Calculated properties

Formula & Symmetry & Functional & Result \\
\hline
Cs$_2$SI$_4$Br$_2$ & I4/mmm, #139 & PBEsol & unit cell volume (Z = 2) 672.7 Å³; volume per atom 37.37 Å³ \\
Mg$_4$HgSe$_5$ & R$\bar{3}$m, #166 & PBEsol & unit cell volume (hexagonal axes) 626.9 Å³; number of formula units Z 3 \\
NaCuTe & Pnma, #62 & r²SCAN+rVV10 & cell volume V (Z = 4) 289.7 Å³ \\
Ga$_3$Al$_2$P$_2$Sb$_3$ & R3m, #160 & HSE06 & unit cell volume (hexagonal axes) 760.3 Å³; number of formula units Z 3 \\